DFT (r2SCAN) run on Sm4N2S3 in C2/m, at 600 K finished: upper cut-off frequency enclosing 50% of the integrated spectral thermal conductivity κ(ω) = 56 cm⁻¹, upper cut-off frequency enclosing 90% of the integrated spectral thermal conductivity κ(ω) = 122 cm⁻¹
DFT (r2SCAN) run on La2WO6 in Pmn21, at 300 K finished: upper cut-off frequency enclosing 50% of the integrated spectral thermal conductivity κ(ω) = 36 cm⁻¹, upper cut-off frequency enclosing 90% of the integrated spectral thermal conductivity κ(ω) = 119 cm⁻¹
DFT (r2SCAN) run on ReTeS in F-43m, at 600 K finished: upper cut-off frequency enclosing 50% of the integrated spectral thermal conductivity κ(ω) = 50 cm⁻¹, upper cut-off frequency enclosing 90% of the integrated spectral thermal conductivity κ(ω) = 97 cm⁻¹
r2SCAN+rVV10 run on ordered InAs₀.₇₅P₀.₂₅ in P-43m, at 300 K finished: upper cut-off frequency enclosing 50% of the integrated spectral thermal conductivity κ(ω) = 33 cm⁻¹, upper cut-off frequency enclosing 90% of the integrated spectral thermal conductivity κ(ω) = 64 cm⁻¹
DFT (r2SCAN) run on Ba4Ga6O12S in I-43m, at 300 K finished: upper cut-off frequency enclosing 50% of the integrated spectral thermal conductivity κ(ω) = 35 cm⁻¹, upper cut-off frequency enclosing 90% of the integrated spectral thermal conductivity κ(ω) = 233 cm⁻¹
r2SCAN+U run on Zn2Mn(PO4)2 in P21/c, at 600 K finished: upper cut-off frequency enclosing 50% of the integrated spectral thermal conductivity κ(ω) = 52 cm⁻¹, upper cut-off frequency enclosing 90% of the integrated spectral thermal conductivity κ(ω) = 225 cm⁻¹
DFT (r2SCAN) run on ErBi2O4Br in P4/mmm, at 600 K finished: upper cut-off frequency enclosing 50% of the integrated spectral thermal conductivity κ(ω) = 58 cm⁻¹, upper cut-off frequency enclosing 90% of the integrated spectral thermal conductivity κ(ω) = 317 cm⁻¹
r2SCAN+U run on CoAlO₃ in R-3, at 300 K finished: upper cut-off frequency enclosing 50% of the integrated spectral thermal conductivity κ(ω) = 138 cm⁻¹, upper cut-off frequency enclosing 90% of the integrated spectral thermal conductivity κ(ω) = 308 cm⁻¹
DFT (r2SCAN) run on GaO in Immm, at 300 K finished: upper cut-off frequency enclosing 50% of the integrated spectral thermal conductivity κ(ω) = 57 cm⁻¹, upper cut-off frequency enclosing 90% of the integrated spectral thermal conductivity κ(ω) = 217 cm⁻¹
r2SCAN+rVV10 run on Rb2Mn3S4 in Ibam, at 300 K finished: upper cut-off frequency enclosing 50% of the integrated spectral thermal conductivity κ(ω) = 45 cm⁻¹, upper cut-off frequency enclosing 90% of the integrated spectral thermal conductivity κ(ω) = 126 cm⁻¹
r2SCAN+rVV10 run on Cs₂Gd₆N₂Te₇ in C2/m, at 300 K finished: upper cut-off frequency enclosing 50% of the integrated spectral thermal conductivity κ(ω) = 30 cm⁻¹, upper cut-off frequency enclosing 90% of the integrated spectral thermal conductivity κ(ω) = 134 cm⁻¹
DFT (r2SCAN) run on Hf₂ZrN₄ in Cmcm, at 300 K finished: upper cut-off frequency enclosing 50% of the integrated spectral thermal conductivity κ(ω) = 97 cm⁻¹, upper cut-off frequency enclosing 90% of the integrated spectral thermal conductivity κ(ω) = 231 cm⁻¹
DFT (r2SCAN) run on LaAlSe₂ in Pm, at 300 K finished: upper cut-off frequency enclosing 50% of the integrated spectral thermal conductivity κ(ω) = 65 cm⁻¹, upper cut-off frequency enclosing 90% of the integrated spectral thermal conductivity κ(ω) = 117 cm⁻¹
DFT (r2SCAN) run on Sr3Al3TaSi2O14 in P321, at 600 K finished: upper cut-off frequency enclosing 50% of the integrated spectral thermal conductivity κ(ω) = 65 cm⁻¹, upper cut-off frequency enclosing 90% of the integrated spectral thermal conductivity κ(ω) = 437 cm⁻¹
DFT (r2SCAN) run on BaY₂F₈ in P4/mmm, at 300 K finished: upper cut-off frequency enclosing 50% of the integrated spectral thermal conductivity κ(ω) = 54 cm⁻¹, upper cut-off frequency enclosing 90% of the integrated spectral thermal conductivity κ(ω) = 217 cm⁻¹
DFT (r2SCAN) run on RhTaO₄ in I4₁md, at 300 K finished: upper cut-off frequency enclosing 50% of the integrated spectral thermal conductivity κ(ω) = 68 cm⁻¹, upper cut-off frequency enclosing 90% of the integrated spectral thermal conductivity κ(ω) = 204 cm⁻¹
r2SCAN+rVV10 run on NiP₂S₆ in C2, at 600 K finished: upper cut-off frequency enclosing 50% of the integrated spectral thermal conductivity κ(ω) = 52 cm⁻¹, upper cut-off frequency enclosing 90% of the integrated spectral thermal conductivity κ(ω) = 110 cm⁻¹
DFT (r2SCAN) run on double perovskite Sr₂YbSbO₆, at 600 K finished: upper cut-off frequency enclosing 50% of the integrated spectral thermal conductivity κ(ω) = 57 cm⁻¹, upper cut-off frequency enclosing 90% of the integrated spectral thermal conductivity κ(ω) = 171 cm⁻¹
DFT (r2SCAN) run on conichalcite (CaCu(AsO₄)(OH)), at 600 K finished: upper cut-off frequency enclosing 50% of the integrated spectral thermal conductivity κ(ω) = 61 cm⁻¹, upper cut-off frequency enclosing 90% of the integrated spectral thermal conductivity κ(ω) = 140 cm⁻¹
r2SCAN+rVV10 run on γ-GeSe, at 300 K finished: upper cut-off frequency enclosing 50% of the integrated spectral thermal conductivity κ(ω) = 52 cm⁻¹, upper cut-off frequency enclosing 90% of the integrated spectral thermal conductivity κ(ω) = 103 cm⁻¹
DFT (r2SCAN) run on Al4CON2 in I-42m, at 600 K finished: upper cut-off frequency enclosing 50% of the integrated spectral thermal conductivity κ(ω) = 190 cm⁻¹, upper cut-off frequency enclosing 90% of the integrated spectral thermal conductivity κ(ω) = 353 cm⁻¹
DFT (r2SCAN) run on KY₂CuS₄ in Cmcm, at 600 K finished: upper cut-off frequency enclosing 50% of the integrated spectral thermal conductivity κ(ω) = 49 cm⁻¹, upper cut-off frequency enclosing 90% of the integrated spectral thermal conductivity κ(ω) = 119 cm⁻¹
DFT (r2SCAN) run on LiNdGeO4 in Pbcn, at 300 K finished: upper cut-off frequency enclosing 50% of the integrated spectral thermal conductivity κ(ω) = 62 cm⁻¹, upper cut-off frequency enclosing 90% of the integrated spectral thermal conductivity κ(ω) = 161 cm⁻¹
DFT (r2SCAN) run on tetragonal As₂O₅, at 600 K finished: upper cut-off frequency enclosing 50% of the integrated spectral thermal conductivity κ(ω) = 87 cm⁻¹, upper cut-off frequency enclosing 90% of the integrated spectral thermal conductivity κ(ω) = 256 cm⁻¹
DFT (r2SCAN) run on ZnCoON in P4/nmm, at 600 K finished: upper cut-off frequency enclosing 50% of the integrated spectral thermal conductivity κ(ω) = 65 cm⁻¹, upper cut-off frequency enclosing 90% of the integrated spectral thermal conductivity κ(ω) = 226 cm⁻¹
r2SCAN+U run on ZnIn₂VO₆ in P1, at 600 K finished: upper cut-off frequency enclosing 50% of the integrated spectral thermal conductivity κ(ω) = 52 cm⁻¹, upper cut-off frequency enclosing 90% of the integrated spectral thermal conductivity κ(ω) = 155 cm⁻¹
DFT (r2SCAN) run on SrAgAs in P6₃/mmc, at 300 K finished: upper cut-off frequency enclosing 50% of the integrated spectral thermal conductivity κ(ω) = 51 cm⁻¹, upper cut-off frequency enclosing 90% of the integrated spectral thermal conductivity κ(ω) = 98 cm⁻¹
DFT (r2SCAN) run on TmCuS2 in Pnma, at 300 K finished: upper cut-off frequency enclosing 50% of the integrated spectral thermal conductivity κ(ω) = 37 cm⁻¹, upper cut-off frequency enclosing 90% of the integrated spectral thermal conductivity κ(ω) = 99 cm⁻¹
DFT (r2SCAN) run on Sr₄GeN₄ in P2₁/c, at 600 K finished: upper cut-off frequency enclosing 50% of the integrated spectral thermal conductivity κ(ω) = 40 cm⁻¹, upper cut-off frequency enclosing 90% of the integrated spectral thermal conductivity κ(ω) = 148 cm⁻¹
DFT (r2SCAN) run on Al3O3(PO4) in R3m, at 600 K finished: upper cut-off frequency enclosing 50% of the integrated spectral thermal conductivity κ(ω) = 105 cm⁻¹, upper cut-off frequency enclosing 90% of the integrated spectral thermal conductivity κ(ω) = 379 cm⁻¹
r2SCAN+U run on Zn₂Al₃CrO₈ in R-3m, at 600 K finished: upper cut-off frequency enclosing 50% of the integrated spectral thermal conductivity κ(ω) = 95 cm⁻¹, upper cut-off frequency enclosing 90% of the integrated spectral thermal conductivity κ(ω) = 293 cm⁻¹
r2SCAN+U run on SrFeP₂O₇ in P2₁/c, at 600 K finished: upper cut-off frequency enclosing 50% of the integrated spectral thermal conductivity κ(ω) = 54 cm⁻¹, upper cut-off frequency enclosing 90% of the integrated spectral thermal conductivity κ(ω) = 169 cm⁻¹